SrRh2Al5 in Immm, #71 by r2SCAN → lightness (L*) 79, a* value 3, yellowness (b*) 8, colour coordinate C* (CIELAB) 8
Cd2Si2As3P in C2, (11-1) surface by r2SCAN → E_surf 0.7 J m⁻²